Simulation summary

At the PET-OMAD-S (machine-learned potential) level, Lu2ZrN2S2 (P-6m2) shows a cell volume V of 123.0 Å³ and a number of formula units Z of 1. At the HISS level, NbRhNi2 (P4/mmm) shows a cell volume V of 50.41 Å³ and a number of atoms in the cell of 4. At the r2SCAN level, InB (P$\bar{1}$, triclinic) shows a cell volume V of 1301 Å³, a number of formula units Z of 36 and a volume per atom of 18.07 Å³. According to r2SCAN, Sr$_2$(Cl$_2$)(SeO$_4$)$_2$ (C2/m, monoclinic) has a cell volume V (28 atoms) of 547.1 Å³ and a volume per atom of 19.54 Å³. According to r2SCAN, AgMgAlCl$_6$ (P$\bar{3}$1c, trigonal) has a cell volume V of 400.0 Å³, a number of formula units Z of 2 and a volume per atom of 22.22 Å³. According to PBEsol, WSe$_3$O$_{12}$ (C2, monoclinic) has a cell volume V of 313.7 Å³, a number of formula units Z of 2 and a volume per atom of 9.802 Å³. According to r2SCAN, V$_2$Ir$_2$Pd (P4/mbm, tetragonal) has a cell volume V (10 atoms) of 144.8 Å³. At the HSE06 level, BaGa$_{12}$O$_{19}$ (barium hexagallate) (P6$_3$mc, hexagonal) shows a cell volume V of 672.6 Å³ and a number of atoms in the cell of 64. At the HSEsol level, Cs$_{16}$Ag$_7$Bi$_8$InBr$_{48}$ (I4, tetragonal) shows a cell volume V of 5693 Å³ and a number of atoms in the cell of 160. At the r2SCAN+U level, RbCo$_3$O$_6$ (C2/m, monoclinic) shows a cell volume V of 273.8 Å³ and a number of formula units Z of 2. According to r2SCAN, MgSc$_6$C$_2$O$_6$ (Cmcm, orthorhombic) has a cell volume V (60 atoms) of 694.2 Å³. At the r2SCAN+rVV10 level, K$_2$LiYBi$_2$ (P$\bar{4}$m2, tetragonal) shows a cell volume V of 210.9 Å³ and a number of formula units Z of 1. At the r2SCAN level, Nd$_2$Ti$_2$O$_5$Se$_2$ (C2/m, monoclinic) shows a cell volume V (Z = 2) of 429.9 Å³. At the r2SCAN+rVV10 level, Na$_{26}$Li$_2$Mg$_{24}$RhBi$_{25}$ (P2, monoclinic) shows a cell volume V of 2184 Å³ and a number of formula units Z of 1. According to PBEsol, Ga4Lu3InO12 (R3) has a cell volume V (hexagonal axes) of 706.7 Å³ and a number of formula units Z of 3. According to r2SCAN+U, BaGd$_2$NiO$_5$ (Immm, orthorhombic) has a cell volume V (18 atoms) of 253.8 Å³. According to PBEsol, LiRhS2 (R-3m) has a cell volume V (hexagonal axes, 12 atoms) of 187.2 Å³. According to r2SCAN, ordered In$_{0.25}$Ga$_{0.25}$Al$_{0.5}$Sb (I$\bar{4}$, tetragonal) has a cell volume V (16 atoms) of 490.0 Å³ and a volume per atom of 30.63 Å³. According to PBEsol, SnGe$_{12}$Si (R3m, rhombohedral) has a cell volume V (hexagonal axes) of 982.3 Å³ and a number of atoms in the cell of 42. At the r2SCAN level, AmHg$_2$Cd (Fm$\bar{3}$m, cubic) shows a cell volume V of 389.6 Å³, a number of atoms in the cell of 16 and a volume per atom of 24.35 Å³. According to r2SCAN, RuCo$_4$Ni (Amm2, orthorhombic) (remark: doubtful) has a cell volume V of 135.2 Å³ and a number of atoms in the cell of 12. According to r2SCAN, YCuSe$_2$ (C2/m, monoclinic) has a cell volume V of 371.1 Å³ and a number of formula units Z of 4. According to r2SCAN+U, ZnFeOF$_3$ (P2$_1$/m, monoclinic) has a cell volume V of 140.9 Å³, a number of atoms in the cell of 12 and a volume per atom of 11.74 Å³. According to r2SCAN+rVV10, Li2RhCu (Pmmm) has a cell volume V of 49.68 Å³, a number of atoms in the cell of 4 and a volume per atom of 12.42 Å³.